Calculations on KAg2YCl6 (space group R-3) with r2SCAN meta-GGA yield a lowest ω_opt(Γ) (< 0 if imaginary) of 34.12 1/cm, an average high-frequency dielectric constant of 2.752, a n_∞ (orientational average) of 1.659 and a n_e − n_o of -0.168.
Calculations on a TiN (100) contact on CuBSe₂ (110) with r²SCAN+rVV10 with HSE06 band edges (remark: this method failed a lab check: a barrier's change between two metals on one substrate) yield an n-type Schottky barrier height of 0.819 eV and a p-type Schottky barrier height of 1.53 eV.
Calculations on rocksalt samarium bismuthide with r²SCAN+rVV10 yield an elastic constant C11 of 149 GPa, an elastic constant C12 of 14.7 GPa and an elastic constant C44 of 23.0 GPa.
Calculations on Ge and Te on each other's sites in GeTe (space group Pnma) (charge: 0) with r²SCAN+rVV10 yield a total energy change on exchanging the positions of two nearby atoms of 1.56 eV.